Calculated properties

The (100) facet of tetragonal Ni2RuW (space group I-4m2, tetragonal) (7.4 Å thick) was studied in GAM, where its density of electronic states g(E) within roughly 0.2 eV on either side of the Fermi level equals 1.141 states/eV per atom.